Calculated properties

Task: estimate the r²SCAN result for La2Y2OsBr4 (space group C2/c, no. 15).
Answer: magnetic moment 0.00 μB/formula unit